DFT results

optB86b-vdW predicts that rhombohedral Be2Mg2SeTe3 [R3m, no. 160] has a cell volume (hexagonal axes) of 628.3 Å³ and a number of formula units Z of 3.
r2SCAN+rVV10 gives double perovskite Cs2BiInBr6 a unit cell volume (40 atoms) of 1588 Å³ and a volume per atom of 39.71 Å³.
BEEF-vdW predicts that Cd3Zn3S5Te [P3m1] has a cell volume (12 atoms) of 299.6 Å³.
optB88-vdW predicts that hexagonal scandium nitride [P6_3/mmc, no. 194] has a unit cell volume (4 atoms) of 53.81 Å³.
PET-OMAD-S+D3(BJ) (machine-learned potential) predicts that monoclinic W2MoS3Se3 [Cm, no. 8] has a volume of the unit cell (Z = 2) of 316.1 Å³ and a volume per atom of 17.56 Å³.
DFT-PBEsol gives monoclinic ZrSnS2Te2 [Cc, no. 9] a unit-cell volume (24 atoms) of 666.4 Å³.
PET-MAD-S 1.6 (machine-learned potential) predicts that monoclinic In2Ge2ScGaTe6 [C2, no. 5] has a cell volume V (Z = 2) of 687.3 Å³.
PBE+D3 predicts that chalcopyrite copper gallium telluride [I-42d, no. 122] has a unit cell volume of 445.0 Å³ and a number of atoms in the cell of 16.
DFT-PBEsol predicts that monoclinic Ta3W6Mo2 [C2/m, no. 12] has a unit cell volume of 353.2 Å³ and a number of atoms in the cell of 22.
PET-OMAD-S (machine-learned potential) predicts that tetragonal ordered SnSe0.2Te0.8 [I4/mmm, no. 139] has a unit cell volume (20 atoms) of 601.5 Å³.
PET-OMAD-S (machine-learned potential) predicts that trigonal Pb5HgSeTe5 [P3m1, no. 156] has a conventional cell volume of 377.8 Å³ and a number of formula units Z of 1.
SevenNet-0 (machine-learned potential) gives Ni2Ge [Pnma] a conventional cell volume of 142.7 Å³, a number of formula units Z of 4 and a volume per atom of 11.89 Å³.
PBE+D3(BJ) gives cubic cesium silver bismuth bromide a unit-cell volume of 1468 Å³ and a number of formula units Z of 4.
DFT-r2SCAN gives orthorhombic BaSrCdBr6 [Imm2, no. 44] a unit cell volume of 604.6 Å³ and a number of atoms in the cell of 18.
DFT-PBE gives trigonal Ba4Nb2O9 [P-3m1, no. 164] a volume of the conventional unit cell of 259.5 Å³ and a number of atoms in the cell of 15.
r2SCAN+rVV10 gives orthorhombic KLi2Sb [Pmmn, no. 59] a volume of the unit cell of 216.2 Å³ and a number of formula units Z of 2.
DFT-r2SCAN gives In3GaTe4 [I422] a cell volume of 515.6 Å³ and a number of atoms in the cell of 16.
SevenNet-0 (machine-learned potential) predicts that orthorhombic ordered Hf2.5Zr1.5InBi [Imm2, no. 44] (remark: doubtful: it relaxed to a cell whose proportions differ from the given one's by over 8%) has a conventional cell volume of 549.8 Å³ and a number of atoms in the cell of 24.
DFT-PBEsol gives monoclinic Ca2AuO3 [C2/m, no. 12] a volume of the conventional unit cell of 163.0 Å³ and a number of formula units Z of 2.
mBEEF gives hexagonal Hf4B2GeZn [P-6m2, no. 187] a volume of the conventional unit cell (Z = 1) of 134.3 Å³.
DFT-r2SCAN gives orthorhombic Ni2Pt [Immm, no. 71] a unit cell volume of 73.92 Å³, a number of formula units Z of 2 and a volume per atom of 12.32 Å³.
DFT-r2SCAN predicts that orthorhombic Ba3PtO4 [Cmm2, no. 35] has a unit cell volume of 1200 Å³ and a number of atoms in the cell of 64.
r2SCAN+D4 gives orthorhombic PtGeTe [Pca2_1, no. 29] a conventional cell volume (12 atoms) of 247.9 Å³.
PET-OMat-S (machine-learned potential) predicts that monoclinic In4Ga2SbAs5 [C2, no. 5] has a cell volume V of 689.1 Å³, a number of formula units Z of 2 and a volume per atom of 28.71 Å³.